DFT results

Within r2SCAN, Ba₃(O₂)₄ (Pmma, orthorhombic) is found to have a unit cell volume (22 atoms) of 396.7 Å³. Within r2SCAN, HgBeTe₂ (I4̄2d, tetragonal) is found to have a volume of the conventional unit cell of 450.7 Å³ and a number of atoms in the cell of 16. FeF₂ (C2/m, monoclinic) was studied in r²SCAN+U, where its cell volume V equals 228.8 Å³ and its number of formula units Z equals 6. Within PBEsol, body-centered cubic Ag is found to have a unit cell volume (2 atoms) of 33.50 Å³ and a volume per atom of 16.75 Å³.